Calculated properties

Q: What does DFT (PBE) give for ordered Sn0.125Ge0.875 (Pmm2, #25)?
A: The volume of the unit cell (16 atoms) is 406.3 Å³.

Q: What does DFT (r2SCAN) give for CaLaAl4 (F-43m, #216)?
A: The unit cell volume (Z = 4) is 524.6 Å³.